{"formula": "Ca2TeSe", "sg": "R3m", "xc": "r2SCAN+rVV10", "volume of the conventional unit cell (hexagonal axes, 12 atoms) [Å³]": 467.6}
{"formula": "Ni3Ag3Sn2", "sg": "Amm2", "xc": "vdW-DF-cx", "unit cell volume [Å³]": 248.6, "number of atoms in the cell": 16, "volume per atom [Å³]": 15.54}
{"formula": "ZnHgWO4 (zinc mercury tungsten oxide)", "sg": "Cc, No. 9", "xc": "r2SCAN+rVV10", "volume of the unit cell [Å³]": 407.4, "number of atoms in the cell": 28}
{"formula": "Mo-Co-Pt compound MoCo3Pt4", "sg": "I4/mmm, No. 139", "xc": "r2SCAN-L", "volume of the conventional unit cell (Z = 2) [Å³]": 224.1, "volume per atom [Å³]": 14.01}
{"formula": "K3CrF6 (potassium chromium fluoride)", "sg": "R-3, No. 148", "xc": "r2SCAN+U", "volume of the unit cell (hexagonal axes, Z = 3) [Å³]": 489.0}
{"formula": "RhRu2", "sg": "P-3m1", "xc": "LDA", "unit-cell volume (Z = 1) [Å³]": 39.72}
{"formula": "Ac4AsS3", "sg": "I4/mmm, No. 139", "xc": "r2SCAN", "unit cell volume (16 atoms) [Å³]": 474.7}
{"formula": "LiPdGa6", "sg": "P4/mmm", "xc": "PBE", "volume of the unit cell [Å³]": 151.9, "number of formula units Z": 1}
{"formula": "TiPdP (titanium palladium phosphide)", "sg": "P-62m, No. 189", "xc": "PET-OMat-S (machine-learned potential)", "volume of the unit cell (9 atoms) [Å³]": 131.0, "volume per atom [Å³]": 14.55}
{"formula": "Mg3Zn2S2Te3", "sg": "Imm2, No. 44", "xc": "PET-MAD-S 1.6 (machine-learned potential)", "unit-cell volume [Å³]": 542.4, "number of formula units Z": 2}
{"formula": "BaPdTe (barium palladium telluride)", "sg": "I4_1md, No. 109", "xc": "PBEsol", "unit-cell volume (12 atoms) [Å³]": 339.8}
{"formula": "ScTaO4 (scandium tantalum oxide)", "sg": "Cmc2_1, No. 36", "xc": "MACE-MPA-0 (machine-learned potential)", "volume of the conventional unit cell [Å³]": 312.8, "number of atoms in the cell": 24}